Simulation summary

cubic YB₆(110)/trigonal CaMg₂Sb₂(0001) interface; r2SCAN+rVV10 (remark: this method failed a lab check: work of separation); work of separation: 1.54 J/m²
tetragonal CdZnTe₂(112) [zincblende (110)]/cubic AlSb(110) interface; r2SCAN+rVV10; work of separation: 1.14 J/m²; shortest distance across: 2.61 Å; interface dipole: -0.10 eV
cubic LaPd₃(110)/tetragonal HfO₂(100) interface; r2SCAN+rVV10 (remark: this method failed a lab check: work of separation); work of separation: 1.46 J/m²
Pt(001) on K-terminated KMgF₃(001) (cubic perovskite type); r2SCAN+rVV10 (remark: this method failed a lab check: a work of adhesion's change between two substrates); work of separation: 0.410 J/m²; work of adhesion (at most twice the metal's surface energy): 0.410 J/m²; contact angle: 147 degrees
hexagonal Nb₃Te₄(10-10)/TiO₂(101) [I4₁/amd] interface; r2SCAN+rVV10 (remark: this method failed a lab check: work of separation); work of separation: 1.23 J/m²
cubic LuRh₂(110)/cubic DyNiSb(110) interface; r2SCAN+rVV10 (remark: this method failed a lab check: work of separation); work of separation: 3.05 J/m²
tetragonal SrS₂(100)/orthorhombic Cd₂GeAs₄(100) interface; r2SCAN+rVV10; work of separation: 0.86 J/m²; shortest distance across: 2.77 Å; interface dipole: -0.66 eV
rhombohedral Ba₂NF(10-14)/cubic PbTiO₃(100) interface; r2SCAN+rVV10; work of separation: 3.07 J/m²; shortest distance across: 1.81 Å; interface dipole: -2.36 eV
Pt(111) on RuO₂(100) (rutile type); r2SCAN+rVV10; work of separation: 1.89 J/m²; work of adhesion (at most twice the metal's surface energy): 1.89 J/m²; contact angle: 96 degrees; spacing: 1.68 Å
cubic NaCl(100)/rhombohedral Ba₃V₂O₈(01-12) interface; r2SCAN+rVV10; work of separation: 0.463 J/m²; shortest distance across: 2.30 Å; interface dipole: 0.698 eV
rhombohedral Al₂O₃(01-12)/monoclinic ScTaO₄(010) interface; r2SCAN+rVV10; work of separation: 2.40 J/m²; shortest distance across: 1.88 Å; interface dipole: 0.706 eV
tetragonal BaNb₇O₉(001)/cubic Au(100) interface; r2SCAN+rVV10; work of separation: 1.39 J/m²; shortest distance across: 2.79 Å; contact potential: -2.38 eV